DFT-HSE06 predicts that YLaAl$_{4}$ (space group F$\bar{4}$3m, no. 216) has a unit-cell volume (Z = 4) of 514.8 Å³.
r2SCAN+SOC gives W2Ta2Si7Ge (space group I4mm) a unit-cell volume of 338.7 Å³ and a number of formula units Z of 2.
PBEsol+D3 gives AuIn2 (space group Fm-3m) a unit-cell volume (Z = 4) of 270.6 Å³.
r2SCAN+rVV10 predicts that Rb2CrSe2 (space group Immm) has a unit-cell volume (Z = 2) of 300.2 Å³.
PET-OMat-S (machine-learned potential) predicts that CoFeB$_{2}$ (space group I$\bar{4}$m2, no. 119) has a unit-cell volume of 126.4 Å³ and a number of formula units Z of 4.
r2SCAN+U gives Mo$_{3}$AgO$_{10}$ (space group P$\bar{4}$m2, no. 115) a unit-cell volume (Z = 1) of 271.9 Å³.
DFT-r2SCAN gives Bi$_{2}$Sc$_{3}$Se (space group C2/m, no. 12) a unit-cell volume (Z = 2) of 298.4 Å³.
DFT-r2SCAN gives SrGeH$_{6}$ (space group R$\bar{3}$m, no. 166) a unit-cell volume (hexagonal axes) of 247.0 Å³, a number of atoms in the cell of 24 and a volume per atom of 10.29 Å³.
DFT-r2SCAN predicts that NH4VHCl2 (space group P2_1/m, No. 11) has a unit-cell volume (18 atoms) of 221.4 Å³.
PET-MAD-S 1.6 (machine-learned potential) predicts that MgHgSeTe (space group P3m1) has a unit-cell volume (12 atoms) of 375.4 Å³ and a volume per atom of 31.28 Å³.
DFT-PBEsol gives CuCo$_{4}$Lu$_{5}$ (space group P4/mmm, no. 123) a unit-cell volume of 168.6 Å³ and a number of formula units Z of 1.
DFT-PBEsol predicts that GaTa$_{3}$ (space group Pm$\bar{3}$n, no. 223) has a unit-cell volume (Z = 2) of 135.9 Å³.
PET-MAD-S 1.6 (machine-learned potential) predicts that cubic TaBiBa$_{2}$O$_{6}$ (space group Fm$\bar{3}$m, no. 225) has a unit-cell volume of 635.4 Å³ and a number of atoms in the cell of 40.
PBEsol+D3(BJ) predicts that SnRbSb (space group R3m, no. 160) has a unit-cell volume (hexagonal axes, Z = 3) of 322.3 Å³.
r2SCAN+rVV10 gives Rb3LiCu2Cl8 (space group C2/m) a unit-cell volume of 744.5 Å³, a number of formula units Z of 2 and a volume per atom of 26.59 Å³.
r2SCAN+rVV10 gives layered perovskite Sr2RuO4 (space group I4/mmm) a unit-cell volume of 189.4 Å³, a number of formula units Z of 2 and a volume per atom of 13.53 Å³.
DFT-PBE predicts that CdPt2 (space group Fd-3m) has a unit-cell volume of 434.5 Å³ and a number of formula units Z of 8.
DFT-r2SCAN gives Pt$_{2}$Pd$_{8}$Ir (space group C2/m, no. 12) a unit-cell volume of 328.0 Å³, a number of formula units Z of 2 and a volume per atom of 14.91 Å³.
DFT-HSE06 gives SnAu$_{2}$GeTe$_{4}$ (space group Fmm2, no. 42) a unit-cell volume of 1030 Å³, a number of formula units Z of 4 and a volume per atom of 32.18 Å³.
DFT-PBEsol gives Al$_{7}$Zr$_{11}$ (space group P$\bar{3}$1m, no. 162) a unit-cell volume of 353.5 Å³, a number of atoms in the cell of 18 and a volume per atom of 19.64 Å³.
rVV10 predicts that AlPSe$_{3}$ (space group R3, no. 146) has a unit-cell volume (hexagonal axes) of 707.1 Å³, a number of formula units Z of 6 and a volume per atom of 23.57 Å³.
DFT-PBEsol predicts that beta-germanium nitride has a unit-cell volume of 173.0 Å³ and a number of atoms in the cell of 14.
DFT-PBE gives ZnCd$_{2}$Se$_{3}$ (space group P3m1, no. 156) a unit-cell volume (6 atoms) of 165.0 Å³.
PET-OMAD-S (machine-learned potential) gives Zn$_{3}$Cu (space group I4/mmm, no. 139) a unit-cell volume of 103.6 Å³ and a number of formula units Z of 2.